DFT results

Q: What does optB88-vdW give for IrPdCuGa (F-43m, No. 216)?
A: The wavenumber of the lowest-lying optical phonon at the Brillouin zone centre (negative if imaginary) is 135.3 cm^-1.